{"formula": "PdRh5Te8", "sg": "F-43m", "xc": "r²SCAN", "λ at the reflectance dip [nm]": 470, "reflectance at the dip minimum [%]": 46}
{"formula": "CuAuGa4", "sg": "P4/mmm", "xc": "r²SCAN", "λ at the reflectance dip [nm]": 570, "reflectance at the dip minimum [%]": 64}
{"formula": "Al2 Fe1 Mn1", "sg": "I4/mmm, No. 139", "xc": "r²SCAN", "λ at the reflectance dip [nm]": 420, "reflectance at the dip minimum [%]": 49}
{"formula": "Ba2Pt3", "sg": "Cmce", "xc": "r²SCAN", "λ at the reflectance dip [nm]": 620, "reflectance at the dip minimum [%]": 42}